First-principles data

| Compound | Space group | System | experiment | Theory | Remark | Result |
|---|---|---|---|---|---|---|
| Pu2C2Br | #15 | - | - | r²SCAN | - | modulus of the Pu atomic spin moment with SO coupling 4.09 μB |
| Ag2BeSnSe4 | #82 | at 300 K | - | r2SCAN+rVV10 | - | intragranular κ_lat along the a axis (grain size 100 nm) 0.65 W/mK; intragranular κ_lat along the b axis (grain size 100 nm) 0.65 W/mK; intragranular κ_lat along the c axis (grain size 100 nm) 0.48 W/mK |
| RhPd8Zn2 | #12 | - | - | r²SCAN | - | shortest Rh–Pd bond length 2.69 Å; shortest Pd–Zn bond length 2.70 Å |
| Lu | #194 | - | longitudinal speed of sound = 2.765 km/s (293 K), transverse speed of sound = 1.574 km/s (293 K), Debye temperature = 166 K (298 K) | r2SCAN+rVV10 | - | longitudinal sound velocity 3.13 km s⁻¹; transverse speed of sound 1.92 km s⁻¹; Debye temperature 206 K |
| LiBa2AgP2 | P-6m2 | - | - | r2SCAN+rVV10 | - | ΔHf -1.00 eV per atom |
| BaGdO2 | R-3m | (0001) surface | - | r²SCAN | - | work function φ 2.63 eV |
| BiSb2Te3 | #164 | - | - | HSE | - | calculated band gap Eg 0.00 eV |
| Y6WO12 | #148 | carbon incorporated on the oxygen sublattice, site 18f at 0.04 0.18 0.89 | - | r2SCAN with HSE06 band edges | further charges may be stable | transition level (4+/2-) above Ev 2.75 eV; transition level (4+/2-) below Ec 1.79 eV |
| Ag2MnSbS4 | Pmn21 | - | - | r²SCAN | - | spin polarization of the current 98 % |
| Y3Ag3ZrTe8 | #166 | - | - | r2SCAN+rVV10 | - | convex hull distance ΔE_hull 72 meV per atom; cohesive energy per atom 4.24 eV per atom; calculated density 6.26 g cm⁻³; ΔEf with SOC -0.997 eV per atom |
| Po3Se4S2 | #1 | - | - | SCAN | doubtful: it includes the strain energy of another functional's geometry | ΔE_mix vs. C2/m PoSe2 and C2/m PoS2 5.129 meV per atom |
| Fm-3m Ac(111) on C2/c ZnSiO3(110) | - | - | - | r2SCAN+rVV10 | this method failed a lab check: work of separation | interface separation energy 2.30 J/m2 |